Q: What does HSE06 hybrid DFT give for antisite tin on the barium sublattice (Sn_Ba) in barium hexafluorostannate (R-3) (remark: further charges may be stable)?
A: The transition level above valence band (+2/0) is 2.89 eV and the transition level below conduction band (+2/0) is 4.96 eV.

Q: What does r2SCAN meta-GGA give for InGa2Al3As6 (P3m1) (remark: doubtful)?
A: The static permittivity is 11.7.

Q: What does DFT (PBEsol) give for Mo2RuNi (Cmmm)?
A: The lowest optical phonon at the zone centre (negative if imaginary) is 82.02 cm⁻¹, the electron-phonon coupling constant λ is 0.440 and the electrons' mean free path at 300 K is 6.826 nm.

Task: estimate the DFT-LDA result for RbAsCl3F (P1) (remark: doubtful: it includes the strain energy of another functional's geometry).
Answer: energy of formation -1.58 eV/atom

Task: estimate the r2SCAN+rVV10 result for SrAl2As2 (R-3m).
Answer: highest phonon frequency 432 cm-1, mean phonon frequency 194 cm-1, Debye temperature of the mean phonon frequency 371 K, widest phonon gap 93 cm-1, zero point energy 36.0 meV/atom and isochoric specific heat at 298 K 0.393 J/(g K)

Task: estimate the r2SCAN meta-GGA result for CaY2Ag3In3 (Amm2).
Answer: elastic constant (C11) 65.1 GPa, elastic constant (C12) 65.7 GPa, elastic constant (C13) 60.8 GPa, elastic constant (C22) 110 GPa, elastic constant (C23) 39.6 GPa and elastic constant (C33) 113 GPa

Task: estimate the r2SCAN meta-GGA result for Sc2Ti2Sb2N (I4/mmm).
Answer: mean Bader basin volume (Sc) 11.9 Å³, mean Bader basin volume (Ti) 11.0 Å³, mean Bader basin volume (Sb) 35.0 Å³ and mean Bader basin volume (N) 12.4 Å³

Q: What does r2SCAN meta-GGA give for LaNiZn (P-62m)?
A: The calculated band gap is 0.00 eV.